PET-OMat-S (machine-learned potential) gives TaNi4Ga [F-43m] a lowest zone-center optical phonon frequency (negative if imaginary) of -72.35 cm⁻¹.